DFT results

crystal; symmetry; method; remark; result; experimental value
NbFeGa; Imma, no. 74; r²SCAN; -; "magnetic moment at the Fe site 2.45 μ_B; magnetic moment at the Ga site -0.04 μ_B"; -
wurtzite GaAs; P63mc; r²SCAN; -; enthalpy of formation -0.44 eV/atom; GaAs (zincblende, F-43m): formation enthalpy = -74 kJ/mol
trigonal BaMg2Sb2(10-11)/hexagonal MoSe2(0001) heterojunction, lattice match 2; -; r²SCAN+rVV10 with HSE06 band edges; -; "valence band offset ΔE_v (positive if lower in MoSe2) 1.13 eV; conduction band offset ΔE_c (positive if lower in MoSe2) 0.896 eV"; -
amorphous Sn55Zn45 oxide; -; r²SCAN+rVV10; a learned potential made the glass; "Cahill-Watson-Pohl minimum thermal conductivity at T = 300 K 0.97 W m-1 K-1; high-temperature limit of the Cahill-Pohl minimum thermal conductivity 1.1 W m-1 K-1; longitudinal speed of sound 5.26 km/s; shear wave velocity 2.63 km/s"; -
HfAuCu4; F-43m, no. 216; r²SCAN; -; mean atomic volume 13.6 Å3/atom; -
BaTaV2O8; P1; r²SCAN+U; -; "effective mass of holes at 4° to the a-axis 3.6 m₀; hole mass 5° off the (010) normal 24 m₀; m_h at 2° to the (001) plane normal 29 m₀"; -
PdCr2Te6; P-31m, no. 162; r²SCAN+rVV10; -; "elastic constant C11 72.5 GPa; elastic constant C12 37.1 GPa; elastic constant C13 30.2 GPa; elastic constant C33 37.1 GPa; elastic constant C44 12.0 GPa; elastic constant C15 6.9 GPa"; -
Y2MoO5; P-1, no. 2; r²SCAN; the magnetic order is undecided; magnetic moment 0.04 μB per atom; -